First-principles data

compound, symmetry, case, method, remark, result
monoclinic hafnium oxide, P2₁/c, (N(O) + Nb(Hf)) complex, r²SCAN, -, binding energy (positive if they attract) (N_O(+4) + Nb_Hf(+1) → N_O–Nb_Hf(+5)) -0.80 eV; binding energy (positive if they attract) (N_O(+2) + Nb_Hf(+1) → N_O–Nb_Hf(+3)) -0.39 eV; binding energy (positive if they attract) (N_O(-1) + Nb_Hf(+1) → N_O–Nb_Hf(0)) 0.70 eV; binding energy (positive if they attract) (N_O(-1) + Nb_Hf(0) → N_O–Nb_Hf(-1)) 0.16 eV; binding energy (positive if they attract) (N_O(-1) + Nb_Hf(-1) → N_O–Nb_Hf(-2)) -0.21 eV
IGZO, P2/m, "(W(In) + V(In)) complex, alloy in an ordered configuration", HSE06, W_In(+3) may not be converged; the host may rearrange around v_In(0), binding energy (positive if they attract) (Fermi level at the valence band's top) 0.65 eV
monoclinic ZrO2, P21/c, interstitial F next to interstitial F, HSE06, the host may rearrange around F_i–F_i(0); F_i(+1) can rearrange into a lower defect; F_i can rearrange into a lower defect, binding energy (positive if they attract) (Fermi level at the host's own trapped hole's level) 1.04 eV
HZO, Pc, "(W(Hf) + Hᵢ) complex, alloy in an ordered configuration", HSE06, -, binding energy (positive if they attract) (W_Hf(+2) + H_i(+1) → W_Hf–H_i(+3)) -0.23 eV; binding energy (positive if they attract) (W_Hf(+1) + H_i(+1) → W_Hf–H_i(+2)) -0.07 eV; binding energy (positive if they attract) (W_Hf(0) + H_i(+1) → W_Hf–H_i(+1)) 0.15 eV; binding energy (positive if they attract) (W_Hf(+1) + H_i(-1) → W_Hf–H_i(0)) 0.93 eV; binding energy (positive if they attract) (W_Hf(0) + H_i(-1) → W_Hf–H_i(-1)) 0.23 eV; binding energy (positive if they attract) (W_Hf(-1) + H_i(-1) → W_Hf–H_i(-2)) 0.34 eV
4H-silicon carbide, -, (P(C) + P(Si)) complex, HSE06, -, binding energy (positive if they attract) (P_C(+1) + P_Si(+1) → P_C–P_Si(+2)) -0.41 eV; binding energy (positive if they attract) (P_C(+1) + P_Si(+1) + 2 e⁻ → P_C–P_Si(0)) 0.94 eV
wurtzite aluminum nitride, -, (Be(Al) + Sc(Al)) complex, PBE0, -, binding energy (positive if they attract) (Be_Al(0) + Sc_Al(0) → Be_Al–Sc_Al(0)) 0.09 eV; binding energy (positive if they attract) (Be_Al(-1) + Sc_Al(0) → Be_Al–Sc_Al(-1)) 0.10 eV
beta-Ga2O3, C2/m, Be on Ga's site next to N on O's site, r²SCAN, Be_Ga–N_O(+1) is lower with its parts further apart, binding energy (positive if they attract) (Be_Ga(-1) + N_O(+2) → Be_Ga–N_O(+1)) 1.18 eV
α-quartz SiO2, P3221, C on Si's site next to F on O's site, PBE0, -, binding energy (positive if they attract) (C_Si(0) + F_O(+1) → C_Si–F_O(+1)) 2.11 eV; binding energy (positive if they attract) (C_Si(0) + F_O(-1) → C_Si–F_O(-1)) 0.93 eV